Calculations on Zr3O3N2 [Cmc21, #36] with DFT-r2SCAN yield an isochoric heat capacity (50 K) of 17.6 J/(mol K), an isochoric heat capacity (100 K) of 57.6 J/(mol K), an isochoric heat capacity (200 K) of 118.4 J/(mol K), an isochoric heat capacity (298 K) of 150.4 J/(mol K), an isochoric heat capacity (600 K) of 184.0 J/(mol K) and an isochoric heat capacity (1000 K) of 193.6 J/(mol K).
Calculations on NaNiIO6 [P312] with DFT-r2SCAN yield a vibrational entropy (50 K) of 9.0 J/(mol K), a vibrational entropy (100 K) of 34.2 J/(mol K), a vibrational entropy (200 K) of 93.6 J/(mol K), a vibrational entropy (298 K) of 149.4 J/(mol K), a vibrational entropy (600 K) of 279.0 J/(mol K) and a vibrational entropy (1000 K) of 387.0 J/(mol K).